According to r²SCAN, PtIrRuV (Pmmm) has an electric field gradient Vzz at V of -0.97 ×10²¹ V/m², an asymmetry parameter of the electric field gradient at V of 0.45, a magnitude of CQ(V) of 1.22 MHz, a highest nuclear quadrupole resonance frequency of vanadium of 0.257 MHz, an electric field gradient Vzz at Ru of -2.81 ×10²¹ V/m² and an asymmetry parameter of the electric field gradient at Ru of 0.52.